Computed values

r²SCAN predicts that SrLa2P2N6 [P-1] has a distance between the nearest phosphorus and nitrogen atoms of 1.56 Å, a distance between the nearest strontium and nitrogen atoms of 2.53 Å and a distance between the nearest lanthanum and nitrogen atoms of 2.57 Å.
r²SCAN+D4 predicts that SiSe2 [P-3m1] has a calculated band gap of 0.7 eV. In experiments on SiSe2 (phase not stated), the band gap is 2.4 eV.
r²SCAN gives Mg2Pd5Pt [Pbam] an electric field gradient (EFG) Vzz at magnesium nuclei of 0.08 ×10²¹ V/m², a (Vxx − Vyy)/Vzz at the Mg site of 0.46, a Mg quadrupolar coupling magnitude of 0.368 MHz and a highest zero-field quadrupole resonance frequency of the Mg nuclei of 0.106 MHz.
r²SCAN+rVV10 gives tetragonal barium peroxide (001) covered by tetragonal lead titanate (210) a work of separation W_sep of 1.13 J m⁻², a minimum interfacial distance of 1.90 Å and an interface dipole Δ of 0.91 eV.
HISS+SOC gives YTiNi4Ga2 [P-6m2] a calculated band gap of 0.0 eV.
vdW-DF3-opt2 predicts that Nb2TiWC4 [P3m1] has an E_form of -0.1 eV/atom.
HSE gives La4Cu2O [I4/mmm] a DOS within ~0.2 eV of EF of 0.674 states/eV per atom, a Hill shear modulus of 22.72 GPa, a Young's modulus (Voigt–Reuss–Hill average) of 60.55 GPa, a c11 of 96.29 GPa, a c12 of 35.03 GPa and a c13 of 47.72 GPa.
LDA (VWN) gives NbTiPtSe6 [P3m1] a calculated band gap of 0.0 eV.
r²SCAN+rVV10 shifted to the HSE06 gap predicts that Rb2KLuI6 [Fm-3m] has a lowest photon energy with direct absorption coefficient α_dir ≥ 10 μm⁻¹ of 4.71 eV, an α_dir(589 nm) of 0.00 per μm and an ideal solar cell efficiency for a 0.5 μm thick absorber with direct absorption only of 0.0 %.
r²SCAN+rVV10 with HSE06 band edges predicts that the O_As defect in Sr3As4 [Fdd2] (site 16b at 0.09 0.33 0.48, in the growth that favours it most) (remark: further charges may be stable) has a defect formation energy of the +1 charge state for EF at the valence band edge of 1.50 eV and a defect formation energy of the -1 charge state for EF at the valence band edge of 2.29 eV.
r²SCAN+D4 predicts that the (0001) surface of Y2SiCl2 [R-3m] has an E_surf of 0.1 J m⁻².
r²SCAN predicts that the (211) AcB6 surface [Pm-3m] has an E_surf of 2.1 J m⁻².
HISS+SOC predicts that Sr2YAlAg2Se6 [Cm] has a calculated band gap of 1.7 eV.
HSE gives Lu4SiSe3 [I4/mmm] a calculated band gap of 0.0 eV.
r²SCAN+rVV10 predicts that IGTO glass (Sn:In:Ga = 59:27:14) (remark: a learned potential made the glass) has a Cahill minimum lattice thermal conductivity at 300 K of 0.95 W m⁻¹ K⁻¹, a high-temperature amorphous limit of thermal conductivity (Cahill–Pohl) of 1.1 W m⁻¹ K⁻¹, a longitudinal elastic wave speed of 5.21 km s⁻¹ and a shear-wave velocity VS of 2.63 km s⁻¹.
r²SCAN gives Ti2Sn2O7 [C2/m] a lowest Γ-point phonon frequency excluding acoustic modes (imaginary reported as negative) of 80.49 cm-1.
r²SCAN+rVV10 predicts that Ba2InBiAs [P21/m] has a Fermi-level DOS projected onto Ba 5d orbitals (per eV per Ba atom) of 0.41, a Fermi-level DOS projected onto In 5s orbitals (per eV per In atom) of 0.13, a Fermi-level DOS projected onto In 5p orbitals (per eV per In atom) of 0.52, a Fermi-level DOS projected onto Bi 6s orbitals (per eV per Bi atom) of 0.030, a Fermi-level DOS projected onto Bi 6p orbitals (per eV per Bi atom) of 0.34 and a Fermi-level DOS projected onto As 4s orbitals (per eV per As atom) of 0.008.
r²SCAN gives CsHf11Bi3 [P-3m1] a magnetic moment of 0.0 μB/atom.
r²SCAN+rVV10 predicts that BaYCuTe3 [Cmcm] has a magnetic moment of 0.0 μB/atom.
r²SCAN gives YScRuRh [P4mm] a bare conduction-electron plasma energy Ep of 5.56 eV, a lowest bare plasma energy over all polarisations of 5.46 eV, a lowest plasmon energy of 10.97 eV, a localized surface plasmon resonance quality factor −ε1/ε2 at 633 nm of 0.20, a solar absorptance of an opaque sample of 41 % and a luminous transmittance T_lum for a 10 nm thin film of 37 %.
r²SCAN gives Ba2SnGe2 [Cmmm] a modulus of rigidity (G) of 25.8 GPa, a modulus of elasticity of 63.2 GPa, a lateral contraction ratio ν of 0.23, a theoretical density of 5.66 g cm⁻³, a hydrostatic bulk modulus of 38.3 GPa and an AU of 0.23.
r²SCAN gives TaVFe2Sb2 [Pm] a compression modulus of 132 GPa.
HSE gives NiPtF6 [P-31c] an ion-clamped dielectric constant of 2.93, a real part of the refractive index of 1.71, a birefringence Δn of 0.034, a reflectance in the transparent region below the gap of 0.069 and an αel of 8.76 Å³ per formula unit.
r²SCAN gives ZnB9N [R-3m] a volume of 8 Å^3/atom.